Simulation summary

Crystal  Symmetry  Method  Remark  Result
tetragonal LiB2O2N  I-4m2  r2SCAN  -  magnetic moment 0.00 μB per formula unit
tetragonal Pb4MoWCr2O12  I4/mmm  PBE  not the ground state; doubtful  net moment per formula unit 4.56 μB
orthorhombic CsGdCdSe3  Cmcm  r2SCAN+D4  in its own antiferromagnetic order  magnetic moment 0.00 μB/formula unit
CoRhZrTe6  Pm  r2SCAN+rVV10  -  total magnetic moment 0.00 μB/formula unit
monoclinic Ga33O47  Pm  r2SCAN  -  total magnetic moment per formula unit 0.00 μB
KZr2N3  I4/mmm  PBE  -  magnetic moment 0.00 μB per formula unit
monoclinic Cs4Hg3ZnIn2Ga2Te12  C2/c  r2SCAN  -  total magnetic moment per formula unit 0.00 μB
trigonal Sr2SnI3  P-3m1  r2SCAN+rVV10  -  total moment μ_tot 0.00 μB per formula unit
tetragonal TaW3Si8  P4/mmm  r2SCAN  -  magnetic moment 0.00 μB per formula unit
tetragonal BaCu2F8  I-4  r2SCAN  -  magnetic moment per formula unit 0.00 μB
Mn3Al2Sn  Cmmm  r2SCAN  another spin order may be lower  magnetic moment per formula unit 9.53 μB
orthorhombic VCo3Ga2  Cmmm  r2SCAN  another spin order may be lower  total spin moment 2.12 μB per formula unit
orthorhombic Rb2Mn3Cl12  Fmmm  PBE  -  total magnetic moment 11.00 μB per formula unit
orthorhombic ReTiMo2Te8  Pmm2  r2SCAN  another spin order may be lower  total spin moment 0.68 μB per formula unit
orthorhombic Ti2ReNi2Ga  Cmcm  r2SCAN  the magnetic order is undecided  magnetic moment 0.00 μB per formula unit
monoclinic LiMnTe2  Cm  r2SCAN  -  total spin moment per formula unit 0.00 μB
rhombohedral Y2MnZrS6  R3  HSE06  another spin order may be lower  net moment per formula unit 5.0 μB
tetragonal K2VI5Br  I4mm  LDA  another spin order may be lower  magnetic moment 1.00 μB per formula unit
Al2SeF4  P2/m  r2SCAN+rVV10  -  total magnetic moment per formula unit 0.00 μB
WFe2Zn  Fm-3m  r2SCAN  -  magnetic moment per formula unit 0.00 μB
triclinic Mg3HgCd8Te12  P1  HSEsol  -  net magnetic moment 0.00 μB per formula unit
orthorhombic KPd2In3  Cmcm  r2SCAN+rVV10  -  total moment μ_tot 0.00 μB per formula unit
orthorhombic Hf2VN3  Immm  r2SCAN  -  net magnetic moment 2.18 μB per formula unit
tetragonal Fe5B2Si  I4/mcm  PBEsol  -  magnetic moment 8.73 μB/formula unit